Computed values

| formula | space group | method | result |
|---|---|---|---|
| RuNi3Ge2Si2 | Amm2 | DFT (r2SCAN) | volume of the conventional unit cell 201.2 Å³; number of atoms in the cell 16 |
| InGa3Al6As6Sb4 | C2 | DFT (r2SCAN) | unit-cell volume 1038 Å³; number of formula units Z 2 |
| L11 PtAg | R-3m | DFT (r2SCAN) | cell volume (hexagonal axes) 96.12 Å³; number of atoms in the cell 6 |
| SbBr2Cl | Pnma | r2SCAN+rVV10 | unit cell volume (Z = 4) 508.2 Å³ |